First-principles data

Q: What does r²SCAN+rVV10 give for Cl₃H₂Zr (P6₃/mmc)?
A: The calculated band gap is 0.00 eV.

Q: What does r²SCAN + spin-orbit coupling give for CuGaP2Cl4 (Ccce)?
A: The valence spin splitting is 0.00 meV, the valence spin splitting coefficient α is 0.00 eV Å, the conduction spin splitting is 0.00 meV and the conduction spin splitting coefficient α is 0.00 eV Å.

Task: estimate the DFT (r2SCAN) result for Rb2Mg2PAs (P4mm).
Answer: electron effective mass 0.19 m_e

Task: estimate the DFT (r2SCAN) result for LaMgRu (C2/m).
Answer: permittivity at 633 nm (ε1) -3.1 and permittivity at 633 nm (ε2) 23

Q: What does DFT (r2SCAN) give for NiPdY₂ (Pmn2₁)?
A: The colour CIELAB (L*) is 79, the colour CIELAB (a*) is -1, the colour CIELAB (b*) is 3 and the colour CIELAB (C*) is 3.

Q: What does r²SCAN+rVV10 give for HgI₄Zr₂ (C2/m)?
A: The hole mass (at 11° from the normal to the ab plane) is 0.59 m_e, the hole mass (along b) is 1.2 m_e and the hole mass (at 11° from a) is 1.4 m_e.

Task: estimate the DFT (r2SCAN) result for IrSc₂Zn₁₆ (R3m).
Answer: mean Bader basin volume (Sc) 12.7 Å³, mean Bader basin volume (Ir) 21.1 Å³ and mean Bader basin volume (Zn) 14.8 Å³

Q: What does DFT (r2SCAN) give for Pd6AgZn (C2/m)?
A: The elastic constant (C11) is 228 GPa, the elastic constant (C12) is 146 GPa, the elastic constant (C13) is 118 GPa, the elastic constant (C22) is 200 GPa, the elastic constant (C23) is 152 GPa and the elastic constant (C33) is 227 GPa.

Q: What does DFT (r2SCAN) give for In₂S₈Zn₅ (I4̄m2)?
A: The strongest infrared line is 249 cm-1, the strongest infrared line's intensity is 1473 km/mol, the total infrared intensity is 4162 km/mol and the highest polar longitudinal frequency is 354 cm-1.

Q: What does DFT (r2SCAN) give for SrCu2Si (Cmcm)?
A: The width of hyperbolic range is 0.00 eV and the mean interband ε2 from 800 to 2500 nm is 18.

Q: What does DFT (r2SCAN) give for Nd2Mn3Cu9P7 (P-6)?
A: The net moment without 4f moments is 4.8 μB per formula unit, the magnetisation without 4f moments is 0.18 T and the spin polarisation at Fermi level percent without 4f moments is 3.

Task: estimate the DFT (r2SCAN) result for Sr2AgGa3Sn4 (P-4m2).
Answer: states at the Fermi level per eV per atom of its element (Sr 4d) 0.19, states at the Fermi level per eV per atom of its element (Ag 4d) 0.047, states at the Fermi level per eV per atom of its element (Ga 4s) 0.071, states at the Fermi level per eV per atom of its element (Ga 4p) 0.15, states at the Fermi level per eV per atom of its element (Sn 5s) 0.057 and states at the Fermi level per eV per atom of its element (Sn 5p) 0.32

Task: estimate the r²SCAN+rVV10 result for bismuth (Cmcm).
Answer: nearest neighbours (Bi–Bi) 3.05 Å

Task: estimate the r²SCAN+rVV10 with HSE06 band edges result for the V_Se defect in Ga₂Se₄Te (I4/m).
Answer: transition level above valence band (+2/0) 0.40 eV, transition level below conduction band (+2/0) 1.80 eV, transition level above valence band (0/-1) 0.57 eV and transition level below conduction band (0/-1) 1.63 eV

Task: estimate the DFT-PBEsol result for Ca₄S₇SeSn₂ (Pm).
Answer: volume 22.6 Å³/atom

Task: estimate the r²SCAN+rVV10 result for NaPo₂Sb (C2/c).
Answer: field gradient Vzz (Na) 0.68 ×10²¹ V/m², field gradient's asymmetry (Na) 0.04, quadrupole coupling size (Na) 1.71 MHz, highest NQR line (Na) 0.857 MHz, field gradient Vzz (Sb) 11.1 ×10²¹ V/m² and field gradient's asymmetry (Sb) 0.82